{"formula": "RbAgSrCl4", "sg": "P21/m, no. 11", "xc": "r²SCAN+rVV10", "ΔHf [eV/atom]": -2.0}
{"formula": "Sn3SSe5", "sg": "Cm", "xc": "r²SCAN+D3(BJ)", "ΔHf [eV/atom]": -0.5}